Calculated properties

- alpha-GaN, p-type carriers: PBEsol on HSE06 bands + spin-orbit coupling highest phonon energy 92 meV
- PtC (P1): r²SCAN+rVV10 (remark: the magnetic order is undecided) net moment 0.04 μB/atom
- Mn5Co (Cmmm, #65): r2SCAN meta-GGA nearest neighbours (Mn–Co) 2.58 Å, nearest neighbours (Mn–Mn) 2.58 Å
- Ba3MgNb2O9 (P-3m1, #164): r²SCANh calculated band gap 4.15 eV
- NaAg2ScCl6 (R-3), -2% uniaxial strain along [1-100]: DFT (PBEsol) lowest optical phonon at the zone centre (negative if imaginary) 36.96 cm⁻¹, mean electronic relative permittivity 3.916, long-wavelength refractive index (mean over directions) 1.979
- dittmarite-type KMgPO4·H2O: r2SCAN meta-GGA electron Frohlich coupling 3.34, electron polaron binding 186 meV, electron polaron mass 0.98 m_e, mean longitudinal polar phonon 53 meV
- monoclinic SrCrO4: r2SCAN meta-GGA mean longitudinal polar phonon 39 meV
- SrAcNiO4 (I4mm, #107): r²SCAN+U nearest neighbours (Ni–O) 1.94 Å, nearest neighbours (Ac–O) 2.47 Å, nearest neighbours (Sr–O) 2.54 Å